Calculated properties

Co$_3$Ni (Fm-3m) was studied in r2SCAN, where its unit cell volume equals 174.1 Å³ and its number of formula units Z equals 4.